Computed values

With DFT (r2SCAN), we obtain for BaAuPb in P63/mmc a cell volume V (12 atoms) of 375.7 Å³.
Calculations on tetragonal CoFe with DFT (r2SCAN) yield a cell volume V of 22.34 Å³, a number of atoms in the cell of 2 and a volume per atom of 11.17 Å³.
With DFT (r2SCAN), we obtain for CuHg12Cd11O24 in C2/m a cell volume V of 1486 Å³, a number of atoms in the cell of 96 and a volume per atom of 15.48 Å³.
Calculations on sanguite (potassium trichloridocuprate(II)) in P21/c with DFT (r2SCAN) yield a cell volume V (20 atoms) of 485.2 Å³.
Calculations on WZ gallium monoarsenide with DFT (r2SCAN) yield a cell volume V of 91.10 Å³ and a number of atoms in the cell of 4.
Calculations on silver aluminum ditelluride in I-42d with PBE0 yield a cell volume V (Z = 4) of 491.6 Å³ and a volume per atom of 30.72 Å³.
With DFT (r2SCAN), we obtain for cubic potassium metaaluminate a cell volume V of 508.2 Å³ and a number of atoms in the cell of 32.
Calculations on Ca2PbBr6 in P-31m with DFT (PBEsol) yield a cell volume V (9 atoms) of 297.3 Å³.
Calculations on Nb4Ge3 in Pbam with DFT (r2SCAN) yield a cell volume V of 1163 Å³ and a number of atoms in the cell of 70.
Calculations on Fe6Ga2B in P-62m with DFT (r2SCAN) yield a cell volume V of 104.4 Å³ and a number of formula units Z of 1.
Calculations on Mg2Ag5Sn2 in Amm2 with DFT (r2SCAN) yield a cell volume V (Z = 2) of 360.2 Å³ and a volume per atom of 20.01 Å³.
Calculations on zircon-type BNbO4 with DFT (LDA) yield a cell volume V (Z = 4) of 207.5 Å³.
Calculations on ordered Sr0.75Ca0.25FeO3 in P4/mmm with r2SCAN+U yield a cell volume V of 225.2 Å³, a number of atoms in the cell of 20 and a volume per atom of 11.26 Å³.
Calculations on MgHgZn2Te4 in P-4m2 with PET-OMAD-S+D3(BJ) (machine-learned potential) yield a cell volume V (8 atoms) of 237.8 Å³.
Calculations on Sc2In2AlN5 in R3m with optB88-vdW yield a cell volume V (hexagonal axes, 30 atoms) of 343.9 Å³.
With r2SCAN0, we obtain for Sn8Ge7IrF48 in Fmmm a cell volume V of 4636 Å³, a number of formula units Z of 4 and a volume per atom of 18.11 Å³.
Calculations on Ba2Pt in Pnnm with DFT (PBE) yield a cell volume V of 263.5 Å³ and a number of atoms in the cell of 6.
With r2SCAN+U, we obtain for Cs3LiFeO4 in Cc a cell volume V (Z = 4) of 740.2 Å³.
With r2SCAN+rVV10, we obtain for KPb2NpCl8 in P2/m a cell volume V of 377.8 Å³ and a number of formula units Z of 1.
Calculations on RbCdBiBr3Cl3 in P1 with SOGGA yield a cell volume V (9 atoms) of 314.6 Å³.
Calculations on Sc4Nb4Sn3Ge in I4mm with r2SCAN+SOC yield a cell volume V of 503.1 Å³, a number of formula units Z of 2 and a volume per atom of 20.96 Å³.
With hybrid DFT (HSE06), we obtain for orthorhombic calcium silicon nitride a cell volume V of 771.8 Å³ and a number of formula units Z of 16.
Calculations on CdB in R-3m with DFT (PBEsol) yield a cell volume V (hexagonal axes) of 159.9 Å³, a number of formula units Z of 6 and a volume per atom of 13.32 Å³.
Calculations on HfZrTi2Si4 in Pm with DFT (PBE) yield a cell volume V of 130.1 Å³ and a number of formula units Z of 1.